Mg3Hf5 (space group Pmm2) | DFT (r2SCAN) | cell volume V (8 atoms): 177.8 Å³
CsTmCdTe3 (space group No. 63) | DFT-PBEsol | cell volume V: 855.6 Å³ | number of formula units Z: 4
CsRbNaP (space group No. 186) | AM05 | conventional cell volume (Z = 2): 290.6 Å³
PbO (space group No. 225) | DFT (r2SCAN) | unit-cell volume: 141.8 Å³ | number of atoms in the cell: 8
Ta6MoRh (space group No. 65) | r²SCAN-L | volume of the conventional unit cell: 275.3 Å³ | number of formula units Z: 2
Cs4TeSe5 (space group No. 8) | MACE-MPA-0 (machine-learned potential) | unit cell volume: 837.2 Å³ | number of atoms in the cell: 20 | volume per atom: 41.86 Å³
ReSi (space group No. 129) | DFT (r2SCAN) | cell volume V: 53.44 Å³ | number of atoms in the cell: 4 | volume per atom: 13.36 Å³
TiNbSi4C6 (space group No. 25) | DFT (r2SCAN) | cell volume: 137.1 Å³ | number of atoms in the cell: 12
magnesite (MgCO3) | r²SCAN0 | volume of the conventional unit cell (hexagonal axes, 30 atoms): 273.3 Å³
wurtzite ZnS (space group P63mc) | DFT-PBE | volume of the unit cell: 80.59 Å³ | number of atoms in the cell: 4
HfSnO4 (space group No. 11) | MACE-MPA-0 (machine-learned potential) | unit cell volume: 143.6 Å³ | number of atoms in the cell: 12
Pd2Cu2Zn (space group No. 139) | DFT (LDA) | conventional cell volume: 124.4 Å³ | number of formula units Z: 2
MgHgSi2P4 (space group No. 82) | hybrid DFT (HSE06) | volume of the conventional unit cell: 334.9 Å³ | number of formula units Z: 2 | volume per atom: 20.93 Å³
Ti2AlN (space group No. 12) | SG4 | unit-cell volume (8 atoms): 103.9 Å³
Hf2O3 (space group No. 12) | DFT-PBEsol | cell volume (20 atoms): 252.4 Å³
ScTiC2 (space group No. 166) | SevenNet-l3i5 (machine-learned potential) | unit cell volume (hexagonal axes): 136.3 Å³ | number of atoms in the cell: 12
Ga3AlN4 (space group No. 38) | DFT (r2SCAN) | unit cell volume: 179.0 Å³ | number of atoms in the cell: 16
Bi4PO4I (space group No. 12) | DFT (r2SCAN) | volume of the conventional unit cell: 402.3 Å³ | number of formula units Z: 2
MgCrCl4 (space group No. 15) | r²SCAN+U+rVV10 | volume of the unit cell (24 atoms): 535.0 Å³
HfSi2C2Sn (space group Imm2) | DFT-PBE | unit cell volume: 182.8 Å³ | number of atoms in the cell: 12
ZrSnSi6C4Ge4 (space group No. 38) | DFT (r2SCAN) | unit cell volume (Z = 2): 518.4 Å³
V9TlSn2 (space group No. 165) | DFT (r2SCAN) | cell volume (Z = 2): 385.0 Å³
LiLuPdGe (space group No. 216) | optB86b-vdW | cell volume (16 atoms): 263.6 Å³ | volume per atom: 16.48 Å³
LuNiBC (space group No. 129) | r²SCAN+rVV10 | volume of the unit cell: 90.00 Å³ | number of atoms in the cell: 8